Simulation summary

compound	space group	functional	superconducting temperature at other mu star without 4f moments (0.10) [K]	superconducting temperature at other mu star without 4f moments (0.16) [K]
PrZn5	P6/mmm	r2SCAN meta-GGA	1.9	0.67